Computed values

Task: estimate the r2SCAN shifted to the HSE06 gap result for Cu2Na3O4 (P2_1/c).
Answer: calculated onset energy in excess of the band gap E_g 0.14 eV, energy at which direct absorption first reaches 10 per micrometre 2.11 eV, direct optical absorption coefficient α at λ = 589 nm 10 per μm and theoretical maximum power conversion efficiency of a 0.5 μm thick solar cell from direct absorption 20.0 %

Task: estimate the r2SCAN+U+rVV10 shifted to the HSE06 gap result for In3MnBr5 (I4/mcm).
Answer: calculated onset energy in excess of the band gap E_g 0.01 eV, energy at which direct absorption first reaches 10 per micrometre 3.10 eV, direct optical absorption coefficient α at λ = 589 nm 0.00 per μm and theoretical maximum power conversion efficiency of a 0.5 μm thick solar cell from direct absorption 16.1 %

Q: What does r2SCAN shifted to the HSE06 gap give for TiBeLaN3 (P2_1/m)?
A: The calculated onset energy in excess of the band gap E_g is 0.22 eV, the energy at which direct absorption first reaches 10 per micrometre is 2.04 eV, the direct optical absorption coefficient α at λ = 589 nm is 11 per μm and the theoretical maximum power conversion efficiency of a 0.5 μm thick solar cell from direct absorption is 26.4 %.

Task: estimate the r2SCAN+rVV10 shifted to the HSE06 gap result for ZrSrK2Se4 (P2/m).
Answer: calculated onset energy in excess of the band gap E_g 0.25 eV, energy at which direct absorption first reaches 10 per micrometre 2.90 eV, direct optical absorption coefficient α at λ = 589 nm 2.1 per μm and theoretical maximum power conversion efficiency of a 0.5 μm thick solar cell from direct absorption 22.0 %

Q: What does r2SCAN+rVV10 shifted to the HSE06 gap give for C16H18O6 (P-1)?
A: The calculated onset energy in excess of the band gap E_g is 0.20 eV, the energy at which direct absorption first reaches 10 per micrometre is 3.27 eV and the direct optical absorption coefficient α at λ = 589 nm is 0.00 per μm.

Task: estimate the r2SCAN+rVV10 shifted to the HSE06 gap result for TiGeTe4 (Cmc2_1).
Answer: calculated onset energy in excess of the band gap E_g 0.26 eV, energy at which direct absorption first reaches 10 per micrometre 1.37 eV, direct optical absorption coefficient α at λ = 589 nm 24 per μm and theoretical maximum power conversion efficiency of a 0.5 μm thick solar cell from direct absorption 20.7 %

Q: What does r2SCAN+rVV10 shifted to the HSE06 gap give for C12H10CuN2O6 (Cc)?
A: The calculated onset energy in excess of the band gap E_g is 0.72 eV, the energy at which direct absorption first reaches 10 per micrometre is 3.39 eV, the direct optical absorption coefficient α at λ = 589 nm is 0.00 per μm and the theoretical maximum power conversion efficiency of a 0.5 μm thick solar cell from direct absorption is 3.3 %.

Task: estimate the r2SCAN shifted to the HSE06 gap result for RhPtLi4O6 (C2).
Answer: calculated onset energy in excess of the band gap E_g 0.06 eV, energy at which direct absorption first reaches 10 per micrometre 1.68 eV, direct optical absorption coefficient α at λ = 589 nm 1.1 per μm and theoretical maximum power conversion efficiency of a 0.5 μm thick solar cell from direct absorption 27.4 %

Q: What does r2SCAN+U+rVV10 shifted to the HSE06 gap give for FeCuI2Br2 (P1)?
A: The calculated onset energy in excess of the band gap E_g is 0.10 eV, the energy at which direct absorption first reaches 10 per micrometre is 2.07 eV, the direct optical absorption coefficient α at λ = 589 nm is 14 per μm and the theoretical maximum power conversion efficiency of a 0.5 μm thick solar cell from direct absorption is 22.3 %.

Task: estimate the r2SCAN+U shifted to the HSE06 gap result for Cs4UGe8O20 (P21/c).
Answer: calculated onset energy in excess of the band gap E_g 2.60 eV, energy at which direct absorption first reaches 10 per micrometre 6.14 eV, direct optical absorption coefficient α at λ = 589 nm 0.00 per μm and theoretical maximum power conversion efficiency of a 0.5 μm thick solar cell from direct absorption 1.7 %

Task: estimate the r2SCAN shifted to the HSE06 gap result for K3NaB2O6 (P-3m1).
Answer: calculated onset energy in excess of the band gap E_g 0.16 eV, energy at which direct absorption first reaches 10 per micrometre 2.10 eV and theoretical maximum power conversion efficiency of a 0.5 μm thick solar cell from direct absorption 17.8 %

Q: What does r2SCAN shifted to the HSE06 gap give for CrLiS2 (P-3m1)?
A: The calculated onset energy in excess of the band gap E_g is 0.35 eV, the energy at which direct absorption first reaches 10 per micrometre is 2.98 eV, the direct optical absorption coefficient α at λ = 589 nm is 0.00 per μm and the theoretical maximum power conversion efficiency of a 0.5 μm thick solar cell from direct absorption is 5.8 %.

Task: estimate the r2SCAN+rVV10 shifted to the HSE06 gap result for Li2BiNpTe4 (P2/m).
Answer: calculated onset energy in excess of the band gap E_g 0.28 eV, energy at which direct absorption first reaches 10 per micrometre 2.39 eV, direct optical absorption coefficient α at λ = 589 nm 5.6 per μm and theoretical maximum power conversion efficiency of a 0.5 μm thick solar cell from direct absorption 22.3 %

Q: What does r2SCAN shifted to the HSE06 gap + spin-orbit coupling give for Al2BePo4 (I-4)?
A: The calculated onset energy in excess of the band gap E_g is 0.14 eV, the energy at which direct absorption first reaches 10 per micrometre is 1.96 eV, the direct optical absorption coefficient α at λ = 589 nm is 17 per μm and the theoretical maximum power conversion efficiency of a 0.5 μm thick solar cell from direct absorption is 24.3 %.

Task: estimate the r2SCAN shifted to the HSE06 gap result for Cd2MgO3 (P-3m1).
Answer: calculated onset energy in excess of the band gap E_g 0.90 eV, energy at which direct absorption first reaches 10 per micrometre 3.37 eV, direct optical absorption coefficient α at λ = 589 nm 0.00 per μm and theoretical maximum power conversion efficiency of a 0.5 μm thick solar cell from direct absorption 4.4 %

Task: estimate the r2SCAN shifted to the HSE06 gap + spin-orbit coupling result for BiCa4SbI2 (P2/m).
Answer: calculated onset energy in excess of the band gap E_g 0.51 eV, energy at which direct absorption first reaches 10 per micrometre 2.31 eV, direct optical absorption coefficient α at λ = 589 nm 5.7 per μm and theoretical maximum power conversion efficiency of a 0.5 μm thick solar cell from direct absorption 20.1 %

Task: estimate the r2SCAN shifted to the HSE06 gap result for CuLi4NBr2 (Immm).
Answer: calculated onset energy in excess of the band gap E_g 0.03 eV, energy at which direct absorption first reaches 10 per micrometre 3.41 eV, direct optical absorption coefficient α at λ = 589 nm 0.00 per μm and theoretical maximum power conversion efficiency of a 0.5 μm thick solar cell from direct absorption 13.2 %

Task: estimate the r2SCAN+U shifted to the HSE06 gap result for CrSc3Na3O8 (R-3m).
Answer: calculated onset energy in excess of the band gap E_g 0.05 eV, energy at which direct absorption first reaches 10 per micrometre 4.08 eV, direct optical absorption coefficient α at λ = 589 nm 0.00 per μm and theoretical maximum power conversion efficiency of a 0.5 μm thick solar cell from direct absorption 4.6 %

Task: estimate the r2SCAN shifted to the HSE06 gap result for AgPtTeO6 (C2/c).
Answer: calculated onset energy in excess of the band gap E_g 0.09 eV, energy at which direct absorption first reaches 10 per micrometre 1.43 eV, direct optical absorption coefficient α at λ = 589 nm 46 per μm and theoretical maximum power conversion efficiency of a 0.5 μm thick solar cell from direct absorption 30.8 %

Task: estimate the r2SCAN+U shifted to the HSE06 gap result for InPtFeO6 (P4_2nm).
Answer: calculated onset energy in excess of the band gap E_g 0.08 eV, energy at which direct absorption first reaches 10 per micrometre 0.96 eV, direct optical absorption coefficient α at λ = 589 nm 46 per μm and theoretical maximum power conversion efficiency of a 0.5 μm thick solar cell from direct absorption 26.6 %

Q: What does r2SCAN shifted to the HSE06 gap + spin-orbit coupling give for YbP2N4 (Cc)?
A: The calculated onset energy in excess of the band gap E_g is 0.07 eV, the energy at which direct absorption first reaches 10 per micrometre is 2.76 eV, the direct optical absorption coefficient α at λ = 589 nm is 0.00 per μm and the theoretical maximum power conversion efficiency of a 0.5 μm thick solar cell from direct absorption is 11.1 %.

Q: What does r2SCAN shifted to the HSE06 gap give for Ag5SbS4Br2 (Amm2)?
A: The calculated onset energy in excess of the band gap E_g is 0.15 eV, the energy at which direct absorption first reaches 10 per micrometre is 2.43 eV, the direct optical absorption coefficient α at λ = 589 nm is 5.2 per μm and the theoretical maximum power conversion efficiency of a 0.5 μm thick solar cell from direct absorption is 24.2 %.

Task: estimate the r2SCAN shifted to the HSE06 gap result for RhKF6 (R-3).
Answer: calculated onset energy in excess of the band gap E_g 0.03 eV, energy at which direct absorption first reaches 10 per micrometre 2.09 eV and theoretical maximum power conversion efficiency of a 0.5 μm thick solar cell from direct absorption 7.9 %

Task: estimate the r2SCAN shifted to the HSE06 gap result for HfCoKSe3 (P2_1/m).
Answer: calculated onset energy in excess of the band gap E_g 0.12 eV, energy at which direct absorption first reaches 10 per micrometre 1.87 eV, direct optical absorption coefficient α at λ = 589 nm 7.9 per μm and theoretical maximum power conversion efficiency of a 0.5 μm thick solar cell from direct absorption 28.2 %